{"compound": "Nb3SeS3", "space_group": "P63/m", "method": "r2SCAN+rVV10", "unscreened plasma frequency along a [eV]": 0.79, "Drude plasma frequency for E ∥ b [eV]": 0.79, "c-axis plasma frequency [eV]": 2.58, "largest principal value of the plasma frequency tensor [eV]": 2.58}